| Compound | Space group | Case | Theory | Remark | Result |
|---|---|---|---|---|---|
| In2ZnN | Cmcm, No. 63 | -1.5% strain applied along the [100] axis | r2SCAN meta-GGA | - | lattice constant a 3.302 Å; lattice constant b 16.55 Å; lattice constant c 4.914 Å; density 7.641 g/cm³; mean distance to the nearest neighbour 2.409 Å; shortest distance from In to its first shell of neighbours 2.277 Å |
| Ce3SbSe2 | P-3m1, No. 164 | - | r²SCAN+rVV10 | - | volume 29.2 Å³ per atom |
| HfSnS4 | P2/m | - | r²SCAN+rVV10 | - | mean phonon frequency (Hf) 97 cm-1; mean phonon frequency (Sn) 129 cm-1; mean phonon frequency (S) 249 cm-1 |
| Pd7GeAs2 | I4/mmm, No. 139 | - | r2SCAN meta-GGA | - | unscreened plasma energy of free electrons 3.82 eV; least unscreened plasma energy over polarisations 3.67 eV; plasmonic quality −ε1/ε2 at 633 nm 0.33; sunlight absorbed by an opaque piece 38 %; daylight through a 10 nm film 25 %; width of hyperbolic range 0.00 eV |
| AgIr5S8 | F-43m, No. 216 | - | HSE06 hybrid DFT | - | calculated gap of one spin 0.97 eV |
| Cs2CdZn2O4 | C2/m, No. 12 | - | r²SCAN shifted to the HSE06 gap | - | refractive index at 589 nm (nearly perpendicular to the ab plane) 1.96; refractive index at 589 nm (at 8° from a) 2.01; refractive index at 589 nm (along b) 2.04 |
| M'-type ytterbium tantalate | - | - | r2SCAN meta-GGA | without LO-TO splitting | top optical phonon 811 cm⁻¹ |
| Cs3Tm2YS6 | C2/m, No. 12 | - | r²SCAN+rVV10 | - | distance to the next valence band 0.00 eV |
| WNiIr2 | I4/mmm, No. 139 | - | r2SCAN meta-GGA | - | colour CIELAB (L*) 79; colour CIELAB (a*) 2; colour CIELAB (b*) -3; colour CIELAB (C*) 4 |
| RuPt | P4/mmm, No. 123 | - | PBEsol+SOC | - | density of states within about 0.2 eV of the Fermi level 1.360 states/eV per atom |
| Na2PdF4 | P2_1/c, No. 14 | mobile electrons | HSE06 with spin–orbit coupling | The electrons are so heavy that they may hop rather than move in bands, which the calculation assumes | Seebeck coefficient at 900 K (doping 1e+18 per cm³) -866 μV/K; Seebeck coefficient at 900 K (doping 1e+19 per cm³) -667 μV/K; Seebeck coefficient at 900 K (doping 1e+20 per cm³) -468 μV/K; Seebeck coefficient at 900 K (doping 1e+21 per cm³) -267 μV/K |
| zinc-blende ZnSe | F-43m | Hf on Zn's site | r²SCAN with HSE06 band edges | further charges may be stable | emission width at 300 K (hole capture at charge +1) 0.29 eV |